Calculated properties

Compound	Space group	Method	Result
K2NiPuO6	I4/mmm	r2SCAN+U	mean Bader basin volume (K) 16.0 Å³; mean Bader basin volume (Ni) 8.1 Å³; mean Bader basin volume (Pu) 12.7 Å³; mean Bader basin volume (O) 12.7 Å³
Ba<sub>3</sub>Lu<sub>2</sub>WO<sub>9</sub>	P-3m1, trigonal	DFT-r2SCAN	mean Bader basin volume (Ba) 23.0 Å³; mean Bader basin volume (Lu) 11.4 Å³; mean Bader basin volume (W) 8.5 Å³; mean Bader basin volume (O) 13.9 Å³
Cu2S	P43212	DFT-r2SCAN	mean Bader basin volume (Cu) 12.5 Å³; mean Bader basin volume (S) 18.7 Å³
Sc<sub>2</sub>RhAl	P4/mmm, tetragonal	DFT-r2SCAN	mean Bader basin volume (Sc) 11.2 Å³; mean Bader basin volume (Rh) 25.2 Å³; mean Bader basin volume (Al) 24.2 Å³